Calculated properties

compound & symmetry & case & functional & remark & γ$_{surf}$ [J/m²] \\
\hline
(001) IrNb$_2$Ta surface & P4$_2$/mmc & terminated by a half-occupied layer of Ta over Nb$_2$Ir & r²SCAN & - & 2.92 \\
(101) O$_6$RuSb$_2$ surface & P4$_2$/mnm & - & r²SCAN & - & 0.54 \\
(111) F$_4$O$_3$P$_2$ surface & Pcca & - & r²SCAN+rVV10 & - & 0.15 \\
(010) MgO$_3$Si surface & P$\bar{1}$ & - & r²SCAN & - & 0.67 \\
Y2InSn2 & P4/mbm & (100) surface, 11.6 Å film & r²SCAN+D3(BJ)-ATM & - & 0.91 \\
(021) ordered AgIn$_{0.9375}$Ga$_{0.0625}$SeS surface & C2 & - & r²SCAN & - & 0.43 \\
Ti6O & P-31m & (2-1-11) surface, ending in 3 Ti over O & r²SCAN & - & 2.04 \\
(0001) Ga$_6$MnN$_6$V$_{11}$ surface & P31m & - & r²SCAN & - & 2.24 \\
(010) ordered CuGa$_{0.5}$Al$_{1.5}$PSe$_2$ surface & C2 & - & r²SCAN+rVV10 & may be polar & 1.40 \\
(021) Bi$_2$SnSr$_2$ surface & Cmc2$_1$ & - & LDA & - & 0.55 \\
(100) Pt$_4$Si surface & P4/nmm & slab thickness = 5.9 Å & HSE & doubtful: it includes the strain energy of another functional's geometry & 1.86 \\
(331) cubic Laves phase W$_2$Zr surface & - & - & GGA-PBEsol & - & 3.32 \\
(100) ordered Hf$_{2.5}$Zr$_{0.5}$C$_2$ surface & C2/m & - & r²SCAN & - & 1.69 \\
(001) DyS$_3$Sc surface & Pnma & - & r²SCAN & - & 0.87 \\
MgZn3Se3Te & R3m & (11-20) surface, 4.1 Å film & PET-MAD-S 1.6 (machine-learned potential) & - & 0.33 \\
BaNiGa3 & I4mm & (100) surface, 4.4 Å film & HSE & doubtful: it includes the strain energy of another functional's geometry & 0.80 \\